Formula  Symmetry  Method  Result
F₂InO₂Tl  No. 43  DFT (r2SCAN)  cell volume 640.3 Å³; number of atoms in the cell 48
ordered Ba₀.₅Ca₀.₅  No. 221  DFT (r2SCAN)  unit-cell volume 109.3 Å³; number of atoms in the cell 2
Ga₆HfMg  No. 123  r²SCAN+D3(BJ)  cell volume (Z = 1) 133.4 Å³; volume per atom 16.67 Å³
SnIn  C2/m  DFT-PBEsol  unit-cell volume 104.4 Å³; number of atoms in the cell 4; volume per atom 26.10 Å³
DyPr₂Te₆Tl₃  No. 12  r²SCAN+rVV10  conventional cell volume 853.0 Å³; number of atoms in the cell 24
PtRu₃  No. 221  rev-vdW-DF2  unit cell volume (Z = 1) 55.77 Å³
CdPt₁₀SbSi₂  No. 139  HSEsol  unit cell volume (28 atoms) 432.4 Å³
MgPt₂Ta  No. 123  hybrid DFT (HSE06)  unit cell volume (4 atoms) 63.04 Å³